First-principles data

| compound | space group | method | result |
|---|---|---|---|
| MgSb4Se7 | P-3m1, no. 164 | r2SCAN with spin–orbit coupling | valence spin splitting 0.00 meV; valence spin splitting coefficient α 0.00 eV Å; conduction spin splitting 0.00 meV; conduction spin splitting coefficient α 0.00 eV Å |
| Ba2Si5N8 | Pmn21, no. 31 | r2SCAN with spin–orbit coupling | valence spin splitting 1 meV; conduction spin splitting 1 meV |